First-principles data

[r2SCAN] monoclinic Hf12Re5Os4Au5 in C2/m, (001)-oriented surface (remark: on the HfAu side of (001), next to Hf): dissociative chemisorption energy of H2O with fragments on neighbouring sites at the r²SCAN level = -2.36 eV